DFT results

Formula & Space group & Case & Functional & Result \\
\hline
Ti3MoZn2 & Cmmm & - & r²SCAN & reflectance at 450 nm 56 %; reflectance at 550 nm 53 %; reflectance at 633 nm 55 %; reflectance at 650 nm 55 % \\
Rb2Gd4Cu4S9 & C2/m, no. 12 & (001) facet, terminated by S over Gd, from the bulk band edges & HSE & valence band maximum below the vacuum level 4.7 eV \\
KSmF4 & Pnma, no. 62 & at T = 300 K & r²SCAN & median group velocity vg of the heat carriers in the most thermally resistive direction 1.8 km s⁻¹; τ_median of heat carriers along the axis of smallest κ 12 ps \\
NaLiPdSe2 & Cmc21, no. 36 & - & r²SCAN & splitting of the top two valence bands 0.08 eV \\